First-principles data

According to PET-OMAD-S (machine-learned potential), AlIn5P3As3 (space group Cm) has a unit cell volume of 619.0 Å³, a number of atoms in the cell of 24 and a volume per atom of 25.79 Å³.
At the r2SCAN+U level, NaVO3 (space group Amm2) shows a cell volume of 111.9 Å³ and a number of formula units Z of 2.
At the PET-OMat-S (machine-learned potential) level, Ni4Cd3Ge3 (space group P2/m) shows a volume of the conventional unit cell of 160.8 Å³ and a number of formula units Z of 1.
According to PBE+rVV10L, Sr5Cd4Al (space group P4/mmm) has a conventional cell volume of 323.0 Å³ and a number of formula units Z of 1.
At the SCAN level, SrAg2S2 (space group P-3m1) shows a volume of the unit cell of 110.5 Å³ and a number of atoms in the cell of 5.
According to r2SCAN+rVV10, BCT-ZnO has a cell volume V of 97.79 Å³ and a number of formula units Z of 4.
At the HSE06 level, SnZn3 (space group Pm-3m) shows a volume of the unit cell (4 atoms) of 72.98 Å³.
At the MACE-MPA-0 (machine-learned potential) level, Bi12TiO20 (space group I23) shows a cell volume of 1108 Å³ and a number of atoms in the cell of 66.
At the r2SCAN+SOC level, MgCd3S2Se2 (space group R3m) shows a volume of the conventional unit cell (hexagonal axes) of 503.8 Å³ and a number of formula units Z of 3.
At the PBEsol level, Sc6MnZnN2 (space group R32) shows a unit cell volume (hexagonal axes) of 490.8 Å³ and a number of atoms in the cell of 30.
At the LAK level, MnPS3 (space group C2/m) shows a unit cell volume (20 atoms) of 434.6 Å³.
According to MACE-MPA-0 (machine-learned potential), K2Sn2PSb (space group P3m1) has a cell volume V of 197.4 Å³, a number of formula units Z of 1 and a volume per atom of 32.91 Å³.
At the HSE06 level, Hf4PtCu (space group P4/mmm) shows a cell volume of 115.7 Å³ and a number of formula units Z of 1.
At the r²SCAN level, Rh5IrZn4 (space group P4/mmm) shows a cell volume of 134.2 Å³, a number of atoms in the cell of 10 and a volume per atom of 13.42 Å³.
At the r²SCAN level, KPt2Bi (space group P63/mmc) shows a conventional cell volume (Z = 2) of 227.8 Å³ and a volume per atom of 28.48 Å³.
At the PBEsol level, Sn2GeSiO8 (space group C2) shows a unit cell volume of 378.5 Å³ and a number of formula units Z of 2.
According to r²SCAN, ZrMo2O6 (space group P21/c) has a conventional cell volume (Z = 4) of 413.3 Å³.
According to r2SCAN+rVV10, RbLa2CuS6 (space group C2/c) has a unit cell volume (Z = 4) of 1005 Å³.
At the HSE06 level, Sr-fresnoite (Sr2TiSi2O8) shows a volume of the unit cell of 357.5 Å³ and a number of formula units Z of 2.
At the r2SCAN+rVV10 level, chalcopyrite MgSiP2 shows a cell volume of 331.6 Å³ and a number of atoms in the cell of 16.
According to PET-OMat-S (machine-learned potential), VW3C2N2 (space group P3m1) has a cell volume (8 atoms) of 80.91 Å³ and a volume per atom of 10.11 Å³.
At the PBEsol level, In3GaAlP5 (space group Cm) shows a volume of the unit cell of 463.8 Å³ and a number of formula units Z of 2.
At the PBE level, delta-Al3Ni2 (space group P-3m1) shows a unit cell volume (5 atoms) of 69.46 Å³.
At the r²SCAN level, Nb7Si (space group I4/mmm) shows a cell volume (16 atoms) of 278.3 Å³.
At the PBEsol level, BaZnCu (space group P-6m2) shows a unit cell volume of 75.13 Å³, a number of formula units Z of 1 and a volume per atom of 25.04 Å³.
According to PET-MAD-S 1.6+D3(BJ) (machine-learned potential), Sc3AlN4 (space group Cmmm) has a volume of the conventional unit cell (16 atoms) of 167.1 Å³.
According to r2SCAN+D3(BJ)-ATM, Rb4K2OTe2 (space group I4/mmm) has a cell volume of 637.9 Å³, a number of formula units Z of 2 and a volume per atom of 35.44 Å³.
According to WC, MgHfSi (space group P63/mmc) has a volume of the unit cell of 105.3 Å³ and a number of atoms in the cell of 6.
At the r2SCAN+rVV10 level, K3InAs2 (space group Ibam) shows a unit cell volume (Z = 4) of 790.1 Å³ and a volume per atom of 32.92 Å³.
According to LDA, CdI2-type TiTe2 has a unit-cell volume (3 atoms) of 73.94 Å³.
According to SCAN, ilmenite-type MgTiO3 has a cell volume V (hexagonal axes) of 304.2 Å³, a number of atoms in the cell of 30 and a volume per atom of 10.14 Å³.
According to r²SCAN, LaRh2Zn2B (space group P4/mmm) has a unit cell volume (6 atoms) of 98.34 Å³.